Ba2CuSi2O7 (space group C2/c, No. 15) was studied in r2SCAN+U, where its site-averaged Cu spin moment (incl. induced contributions) equals 1 μ_B. V_Te in CsErCdTe3 (space group Cmcm, No. 63) (8f site at (0, 0.38, 0.54)) was studied in r2SCAN+rVV10 with HSE06 band edges (remark: further charges may be stable), where its E_ZPL (electron capture, initial charge +1) equals 1.66 eV, its relaxation energy for electron capture in charge state +1 equals 0.69 eV, its average phonon energy for electron capture in charge state +1 equals 12 meV, its lower limit of the Huang-Rhys parameter for electron capture at q = +1 equals 59.6, its classical barrier for nonradiative electron capture in the +1 charge state equals 0.34 eV and its peak photon energy emitted if electron capture by the +1 charge state is radiative equals 0.97 eV.